| Compound | Space group | System | Functional | Remark | Result |
|---|---|---|---|---|---|
| Sr5P8 (strontium phosphide) | C2/m, no. 12 | Se_P center, on the 4i (0.29, 0, 0.74) site | HSE | further charges may be stable | transition level above valence band (+1/-1) 1.23 eV; transition level below conduction band (+1/-1) 0.64 eV |
| zinc-blende GaAs | F-43m | Se on As's site next to Si on Ga's site | HSE | - | transition level above valence band (+2/0) 1.08 eV; transition level below conduction band (+2/0) 0.27 eV |